First-principles data

## NbW2Si6 (I4/mmm)
PBEsol results
electronic DOS in a window of about ±0.2 eV centered on the Fermi energy: 0.218 states/eV per atom
VRH shear modulus G: 175.9 GPa
Hill Young's modulus EH: 415.0 GPa
C11: 362.6 GPa
C12: 154.1 GPa
C13: 102.9 GPa

## Fe2AsP3 (Pm)
HSE06 results
calculated minimum direct energy gap: 1.85 eV
calculated electronic band gap Eg with SOC included: 1.30 eV

## Sr3Ir2Sb3 (Cmcm)
r²SCAN+rVV10 results
ε2^inter(3 eV): 8.2
ε2^inter(5 eV): 7.0

## tetragonal spinel ZnV2O4, Se_Zn, substitution level 1/4
r2SCAN results
remark: not the ground state
length of lattice vector a: 5.930 Å
c-axis lattice parameter: 8.687 Å
mean dopant–neighbour distance over the 4 closest atoms: 2.327 Å
volume change per atom: 3.964 %

## BeZnGe2As4 (I-4), Zn on Be's site, in the growth that favours it most
r²SCAN with HSE06 band edges results
formation energy (charge 0, Fermi level at VBM): 0.04 eV

## Zn3Fe2(SeO3)6 (P21/c)
r²SCAN+U results
Pugh's ductility index (B/G): 1.99
longitudinal sound velocity: 4.50 km/s
transverse sound velocity: 2.47 km/s
average speed of sound: 2.75 km/s
characteristic Debye temperature Θ: 342 K
amorphous limit of the lattice thermal conductivity: 0.91 W m⁻¹ K⁻¹

## LaYCuAg (F-43m)
r2SCAN results
reflectance trough wavelength: 520 nm
dip reflectivity R_dip: 33 %

## CaAl2Si2-type BaCd2As2 (P-3m1), O_As
HSE06 results
(+1/-1) thermodynamic transition level above the valence band edge: 0.66 eV
(+1/-1) thermodynamic transition level below the conduction band edge: 0.33 eV

## Fm-3m BaS(100) on P-4m2 CdZnTe2(100) [zincblende (110)], fit 2
r²SCAN+rVV10 with HSE06 band edges results
VBO (BaS − CdZnTe2): -1.27 eV
CBO (BaS − CdZnTe2): 0.264 eV

## Cu2PSe4F (Fmm2)
r²SCAN+rVV10 results
volumetric mass density: 4.79 g cm⁻³
energy above the convex hull of competing phases: 40 meV per atom
cohesive energy of the solid: 3.46 eV atom⁻¹
density of states at the Fermi level: 0.77 per eV per atom

## BeO (P63mc), N migration by the vacancy mechanism, wurtzite, on O's site, paired with a vacancy of O, charge +1
r2SCAN results
barrier to migration along the (0 0 1) plane: 2.52 eV
highest saddle-point energy for solute jumps: 1.99 eV
upper bound to the energy barrier for migration in three dimensions: 2.81 eV

## C16H10O5 (Pc)
r²SCAN + spin-orbit coupling results
valence-band spin splitting Δv: 0.00 meV
spin splitting ΔCB: 0.00 meV

## ScPdGe (P-62m)
r2SCAN results
mean Bader charge on scandium atoms: 1.60 e
mean Bader charge on palladium atoms: -0.82 e
mean Bader charge on germanium atoms: -0.78 e

## V5Se2S6 (C2/m)
r2SCAN results
slope of Eg versus pressure: -4.6 meV/GPa
calculated derivative of the band gap with respect to ln V: 0.32 eV
calculated change in the smallest direct energy gap per unit volumetric strain: 0.05 eV
d(log moment)/d(log volume): 0.32
K: 69.2 GPa

## Mo3Re2S10 (Cm), neutral Re vacancy (site 2 of 2), 30-atom cell
r²SCAN-L results
remark: doubtful: the average over energy may be far from the value at the Fermi level itself, and can even change the other way
electronic DOS in a window of about ±0.4 eV centered on the Fermi energy: 0.310 states/eV per atom

## Fe2GeS4 (I-4)
r²SCANh results
calculated minimum direct energy gap: 1.90 eV
volumetric mass density: 3.54 g cm⁻³
energy above the convex hull of competing phases: -52 meV per atom
lab value: Fe2GeS4 (Pnma): band gap = 1.36 eV (direct)

## AgPt7 (R-3m)
r2SCAN results
E_form: 0.00 eV atom⁻¹

## MgB4 (Pnma), hole-type charge carriers
r²SCAN + spin-orbit coupling results
remark: The undoped crystal's own electrons and holes change the coefficient by 10 μV/K or more up to 10¹⁸ per cm³ at 600 K and up to 10¹⁹ at 900 K, and the second set's often at heavier doping and lower temperature too. Those values hang on the gap, and on giving electrons and holes the same relaxation time. r2SCAN usually makes a gap too narrow. HSE06 gives these bands a gap of 0.67 eV
Seebeck coefficient at 600 K and a carrier concentration of 1e+18 cm⁻³: 263 μV K⁻¹
Seebeck coefficient at 600 K and a carrier concentration of 1e+19 cm⁻³: 251 μV K⁻¹
Seebeck coefficient at 600 K and a carrier concentration of 1e+20 cm⁻³: 92 μV K⁻¹

## Ca2OSe (Pmmn)
r2SCAN results
volumetric mass density: 3.55 g cm⁻³
energy above the convex hull of competing phases: 53 meV per atom
cohesive energy of the solid: 5.10 eV atom⁻¹

## rhombohedral LaAlO3(01-12) deposited on α-Ta(100)
r²SCAN+rVV10 results
remark: this method missed its lab check
cross-plane DC dielectric constant of the film: 26.2

## Cu2Cd3Br8 (C2/m)
r2SCAN results
r2SCAN-calculated gap in the absence of spin-orbit effects: 1.77 eV

## Ga5As3Se3 (Pmm2), at T = 300 K
r²SCAN+rVV10 results
cubic anharmonicity of the forces at classical thermal amplitudes as a percentage of the harmonic term: 17
four-phonon share of heat-carrying phonon scattering in per cent: 14
percentage of lattice thermal conductivity from wave-like tunnelling: 1

## RuRh3 (I4/mmm)
LDA results
electronic DOS in a window of about ±0.2 eV centered on the Fermi energy: 1.152 states/eV per atom
mean Fermi speed: 5.058 10⁵ m/s

## Ca2Cu4GaSi3 (P4mm)
r2SCAN results
calculated band gap: 0.00 eV

## Mn2PaSe6 (C2/m)
r²SCAN+rVV10 results
E_form: -0.95 eV atom⁻¹

## YSi2 (P6/mmm), Pt as a dilute alloying solute
r2SCAN results
remark: it replaces Si; with a chemical potential of 0.0 eV for the replaced atom
heat of solution with respect to the pure elemental solute: -3.42 eV

## BaCa2MgSi2O8 (P-3)
r2SCAN results
C15: -7.2 GPa

## V4AuC2S (P-6m2)
r2SCAN results
real relative permittivity (n² − k²) at 633 nm: -1.6
dielectric loss factor ε″ at 633 nm wavelength: 25

## Ag2Al2TeS3 (C2), v_Ag
r²SCAN with HSE06 band edges results
remark: further charges may be stable
(0/-1) thermodynamic transition level above the valence band edge: 0.55 eV
(0/-1) thermodynamic transition level below the conduction band edge: 2.05 eV

## ReO2F3 (P21/c)
r²SCAN + spin-orbit coupling results
r²SCAN bandgap including SOC: 3.94 eV

## C16H24MnN6O10S4 (P-1)
r²SCAN + spin-orbit coupling results
spin-only saturation magnetization μ₀M_s: 0.10 T

## amorphous Hf67Si27Ti6 oxide
r²SCAN+rVV10 results
remark: a learned potential made the glass; this method failed its lab check; its conductivities tend to be low
harmonic (Allen-Feldman) thermal conductivity at 600 K: 0.824 W m⁻¹ K⁻¹